DFT results

formula, symmetry, functional, result
thenardite-type Cd2SiO4, -, r2SCAN, volume of the unit cell (Z = 8) 700.6 Å³
CrB-type NiB, -, r2SCAN+D4, volume of the unit cell (8 atoms) 62.56 Å³
monoclinic WTiV2O8, No. 10, PBE, volume of the unit cell (12 atoms) 127.9 Å³
cubic NpS, No. 225, MACE-MPA-0 (machine-learned potential), volume of the unit cell 167.2 Å³; number of atoms in the cell 8
orthorhombic WMo2Ge4Si2, No. 42, PBEsol, volume of the unit cell (Z = 4) 516.4 Å³; volume per atom 14.34 Å³
monoclinic LiAg2NbSe3S, No. 8, PET-OMat-S (machine-learned potential), volume of the unit cell 475.1 Å³; number of atoms in the cell 16; volume per atom 29.69 Å³
rhombohedral Sc2SeTe2, No. 166, PBE+D3(BJ), volume of the unit cell (hexagonal axes) 388.6 Å³; number of atoms in the cell 15
rhombohedral CdGaSbS, No. 160, PBEsol, volume of the unit cell (hexagonal axes) 318.8 Å³; number of atoms in the cell 12; volume per atom 26.56 Å³
Pt4BP, P4/mmm, LDA, volume of the unit cell (Z = 1) 83.32 Å³; volume per atom 13.89 Å³
rhombohedral Pb3Cd2S5, No. 166, PBEsol, volume of the unit cell (hexagonal axes) 694.2 Å³; number of atoms in the cell 30
orthorhombic Ca2ZnTe2S, No. 71, r2SCAN, volume of the unit cell (Z = 2) 326.6 Å³
tetragonal AgUF6, No. 132, r2SCAN+rVV10, volume of the unit cell (16 atoms) 247.7 Å³